- orthorhombic Cd₇S₄Se₃ [No. 44]: PET-MAD-S 1.6 (machine-learned potential) volume of the conventional unit cell 749.8 Å³, number of formula units Z 2
- FeCo2Si6 [P-3m1]: DFT-PBEsol cell volume V (Z = 1) 113.1 Å³
- tetragonal RbNaZn₂P₂ [No. 99]: B3PW91 cell volume V 139.9 Å³, number of formula units Z 1
- Ag2TaNbTe5 [P1]: r²SCAN+rVV10 conventional cell volume 476.8 Å³, number of formula units Z 2
- LaBiLu2O6 [Pm]: DFT-PBE unit cell volume 147.8 Å³, number of atoms in the cell 10
- trigonal Mn₄CoGe₃ [No. 162]: DFT-r2SCAN unit cell volume (16 atoms) 221.3 Å³
- triclinic Si₄O₅(PO₄)₂ [No. 1]: r²SCAN+rVV10 cell volume 538.1 Å³, number of atoms in the cell 38
- Mg4NiRh [I422]: DFT-r2SCAN unit-cell volume 211.1 Å³, number of formula units Z 2, volume per atom 17.59 Å³
- tetragonal MnPdGa₂ [No. 123]: MS2 (remark: not the ground state) unit cell volume 54.69 Å³, number of formula units Z 1, volume per atom 13.67 Å³
- TaRuN [P4/nmm]: DFT-r2SCAN unit cell volume (Z = 2) 71.67 Å³
- rocksalt magnesium monosulfide [No. 225]: MACE-MPA-0 (a learned potential that was trained on PBE), at its own relaxed structure and not DFT's unit cell volume 141.8 Å³, number of atoms in the cell 8
- hexagonal VCu₂ [No. 191]: DFT-PBEsol volume of the unit cell (3 atoms) 35.31 Å³
- tetragonal Fe₈Ni [No. 139]: DFT-PBEsol cell volume (18 atoms) 198.5 Å³, volume per atom 11.03 Å³
- SnBrF3 [P4/nmm]: rev-vdW-DF2 unit cell volume (10 atoms) 199.0 Å³
- trigonal GeSSe [No. 156]: r²SCAN+rVV10 conventional cell volume 64.01 Å³, number of formula units Z 1
- monoclinic ScRh₆C₂Te₂ [No. 6]: PET-OMAD-S (machine-learned potential) volume of the unit cell (11 atoms) 166.5 Å³